DFT results

[r2SCAN meta-GGA] monoclinic SmRbP4O12 (C2/c): vibrational frequency with the highest IR intensity = 991 cm-1, integrated intensity of the strongest infrared absorption band = 2467 km/mol, ΣI_IR = 12969 km/mol, highest LO frequency of the IR-active modes = 1353 cm-1
[r2SCAN+rVV10 and r2SCAN] monoclinic SnGe3Se4 (Pm): vibrational frequency with the highest IR intensity = 144 cm-1, integrated intensity of the strongest infrared absorption band = 515 km/mol, ΣI_IR = 2523 km/mol, highest LO frequency of the IR-active modes = 232 cm-1